DFT results

Crystal	Space group	Functional	Result
RuO2 (ruthenium oxide)	C2/m	GFN1-xTB (tight binding)	unit cell volume 201.4 Å³; number of atoms in the cell 18
C5P4	R3c	rVV10	volume of the conventional unit cell (hexagonal axes) 1139 Å³; number of atoms in the cell 54